Computed values

According to r2SCAN+rVV10, BiCdCa<sub>2</sub>P in Cmc2<sub>1</sub>, #36 has a theoretical minimum direct band gap of 0.74 eV and a theoretical energy gap including spin-orbit interaction of 0.53 eV.